Simulation summary

Pb$_4$CGe$_3$ [P$\bar{4}$m2], -3% biaxial strain in the (001) plane by PBEsol -> lowest zone-center optical phonon frequency (negative if imaginary) 20.33 cm-1
Y$_3$VO$_6$ (yttrium vanadium oxide) [R$\bar{3}$] by r²SCAN+U -> net magnetic moment μ 0.20 μ_B/atom
SrTiSn$_3$ intermetallic [P6$_3$/mmc] by r²SCAN -> d$_{NN}$(Ti–Sn) 2.80 Å, d$_{NN}$(Sr–Sn) 3.49 Å
Y$_2$SiP$_4$O$_{15}$ [P2$_1$2$_1$2] by r²SCAN -> principal EFG component V$_{zz}$ at the Y site 3.93 ×10²¹ V/m², EFG asymmetry parameter η at the Y site 0.62, principal EFG component V$_{zz}$ at the Si site -0.90 ×10²¹ V/m², EFG asymmetry parameter η at the Si site 0.60
GdZrSb (gadolinium zirconium antimonide) [I4/mmm] by r²SCAN+rVV10 -> modulus of the Gd atomic spin moment with SO coupling 7.25 μ_B, net spin magnetisation including spin-orbit coupling 7.71 μB per formula unit
RaAgSF [P4/nmm] by TASK -> calculated VBM–CBM gap 2.50 eV
Bi7O5F11 [C2], electrons by HSE06 + spin-orbit coupling -> Seebeck coefficient (1e+18 cm⁻³ doping, 300 K) -605 μV/K, Seebeck coefficient (1e+19 cm⁻³ doping, 300 K) -407 μV/K, Seebeck coefficient (1e+20 cm⁻³ doping, 300 K) -216 μV/K, Seebeck coefficient (1e+21 cm⁻³ doping, 300 K) -69 μV/K
Zn$_3$WN$_4$ (zinc tungsten nitride) [Pmn2$_1$], W$_\text{Zn}$ defect, site 4b at 0.25 0.33 0.5 by r²SCAN with HSE06 band edges -> (4+/3+) transition level above the valence band 1.08 eV, (4+/3+) transition level below the conduction band 2.76 eV, (3+/2+) triple donor level above the valence band 1.60 eV, (3+/2+) triple donor level below the conduction band 2.25 eV, (2+/+) double donor level above the valence band 2.22 eV, (2+/+) double donor level below the conduction band 1.63 eV
NbPt3 [Pmmn], at 300 K by r²SCAN (remark: metallic, and in good metals electrons carry most of the heat; the lattice part leaves out scattering by electrons, so may be too high) -> a-axis lattice thermal conductivity 4.8 W/m-K, κ$_{lat}$ (b axis) 5.4 W/m-K, lattice part of the thermal conductivity along c 4.2 W/m-K
CaScPt$_2$Ga$_2$ intermetallic [P$\bar{3}$m1] by r²SCAN (remark: metallic, and in good metals electrons carry most of the heat) -> κ$_{el}$ at room temperature from the Wiedemann–Franz relation 31 W/m-K, B/G 2.61, longitudinal sound velocity v$_L$ 3.89 km/s, v$_t$ 1.96 km/s, average speed of sound 2.20 km/s, θ$_{Debye}$ 244 K, theoretical minimum κ$_L$ 0.60 W/m-K
MnPd$_{12}$Pt$_3$ intermetallic [P4/mmm] by r²SCAN -> average partial charge on manganese by Bader partitioning 0.97 e, average partial charge on palladium by Bader partitioning -0.02 e, average partial charge on platinum by Bader partitioning -0.23 e
Mn$_3$Pd$_{12}$Ge (manganese palladium germanide) [P4/mmm] by r²SCAN -> G-modulus 50.3 GPa, elastic modulus (E) 137 GPa, Poisson's ratio 0.36, density 10.6 g/cc, incompressibility K 165 GPa, universal anisotropy index A^U 1.6
CrSnTe$_4$ (chromium tin telluride) [Imma] by r²SCAN+rVV10 -> Cr 3d partial density of states at the Fermi level per eV per Cr atom 0.17, Sn 5s partial density of states at the Fermi level per eV per Sn atom 0.060, Sn 5p partial density of states at the Fermi level per eV per Sn atom 0.064, Te 5s partial density of states at the Fermi level per eV per Te atom 0.008, Te 5p partial density of states at the Fermi level per eV per Te atom 0.54
ordered Cd$_{0.8}$Mg$_{0.2}$S [I$\bar{4}$m2] by r²SCAN -> enthalpy of formation -0.99 eV per atom
BiO$_2$ (bismuth oxide) [Pnna] by r²SCAN -> stiffness matrix element C$_{11}$ 166 GPa, stiffness matrix element C$_{12}$ 27.6 GPa, stiffness matrix element C$_{13}$ 75.6 GPa, stiffness matrix element C$_{22}$ 153 GPa, stiffness matrix element C$_{23}$ 65.3 GPa, stiffness matrix element C$_{33}$ 138 GPa
MoWS$_3$Se [Pmc2$_1$], freestanding sheet, 3 layers by r²SCAN+D3(BJ)-ATM -> cleavage energy 0.35 J/m2
SrZrF$_6$ (strontium zirconium fluoride) [Cmme], Ta$_\text{Zr}$ defect by r²SCAN with HSE06 band edges -> zero-phonon transition energy for hole capture by the q = 0 defect 6.69 eV, relaxation energy E$_{rel}$ (hole capture, initial charge 0) 1.52 eV, mean energy of the phonons coupled to hole capture by a centre of charge 0 64 meV, lower bound to the Huang-Rhys S factor for hole capture at a centre in charge state 0 23.6, classical hole capture barrier (q = 0) 4.41 eV, photoluminescence peak energy for radiative recombination of a valence-band hole with the defect in charge state 0 5.17 eV
Sm$_3$ONSe$_2$ [C2/m] by r²SCAN -> ΔE(VB1–VB2) 0.00 eV
K$_4$U$_3$NpO$_{12}$ (potassium uranium neptunium oxide) [Im$\bar{3}$m] by r²SCAN+U -> d$_{NN}$(Np–O) 2.15 Å, d$_{NN}$(U–O) 2.15 Å, d$_{NN}$(K–O) 3.04 Å
YOs$_2$Si$_2$ (yttrium osmium silicide) [I4/mmm] by r²SCAN, with independent particles -> imaginary part of the film's refractive index at 365 nm 1.61, n$_{film}$(365 nm) 2.70
Zn5Se4S [P3m1] by r²SCAN -> Zn-projected mean phonon frequency 148 cm-1, Se-projected mean phonon frequency 162 cm-1, S-projected mean phonon frequency 253 cm-1
Zr3Rh2Au [P4/mmm] by r²SCAN -> zirconium 4d occupation number per atom 3.0, occupied Zr 4d band centre relative to E$_F$ -2.72 eV, rhodium 4d occupation number per atom 8.3, occupied Rh 4d band centre relative to E$_F$ -3.27 eV, gold 5d occupation number per atom 9.5, occupied Au 5d band centre relative to E$_F$ -5.25 eV
Mg$_4$NiCu intermetallic [P6$_2$22] by r²SCAN -> ε$_2$^inter(0.5 eV) 141, ε$_2$^inter(0.75 eV) 66, ε$_2$^inter(1 eV) 40, ε$_2$^inter(1.25 eV) 37, ε$_2$^inter(1.5 eV) 29, ε$_2$^inter(2 eV) 19
Xe [Fm$\bar{3}$m], at 4.5 GPa by optB86b-vdW -> calculated minimum direct band gap 6.535 eV [observed: Xe (solid, Fm-3m) at ambient pressure: band gap = 9.28 eV (exciton absorption spectrum)]